Simulation summary

Task: estimate the r²SCAN result for Ba2Sr3SnS6 (C2).
Answer: volume of the unit cell (Z = 2) 700.1 Å³ and volume per atom 29.17 Å³

Q: What does GGA-PBE give for CdF4Hg (I41/amd)?
A: The volume of the unit cell is 344.4 Å³ and the number of formula units Z is 4.

Q: What does r2SCAN+rVV10 give for Al3BaGe (I4mm)?
A: The volume of the unit cell is 228.2 Å³ and the number of atoms in the cell is 10.

Task: estimate the HSE06 result for Sc2Se (I4/mmm).
Answer: volume of the unit cell (12 atoms) 231.8 Å³

Q: What does BEEF-vdW give for CGePb4Sn2 (R3m)?
A: The volume of the unit cell (hexagonal axes) is 839.9 Å³, the number of formula units Z is 3 and the volume per atom is 35.00 Å³.

Task: estimate the LDA result for PTa (P-6m2).
Answer: volume of the unit cell (Z = 1) 30.61 Å³

Q: What does r²SCAN give for C12Dy8Rh5 (C2/m)?
A: The volume of the unit cell is 724.0 Å³ and the number of atoms in the cell is 50.

Q: What does rSCAN give for InO14Sc3Si4 (R-3m)?
A: The volume of the unit cell (hexagonal axes, Z = 3) is 608.1 Å³.